Computed values

We ran DFT-r2SCAN on orthorhombic Sm3Tl5 [Cmcm] and found that its ⟨q_Bader⟩(Sm) is 1.41 e and its ⟨q_Bader⟩(Tl) is -0.85 e.
When tetragonal lithium ytterbium oxide (LiYbO2) [I41/amd] is calculated with DFT-r2SCAN, the ⟨q_Bader⟩(Li) is 0.91 e, the ⟨q_Bader⟩(Yb) is 2.09 e and the ⟨q_Bader⟩(O) is -1.50 e.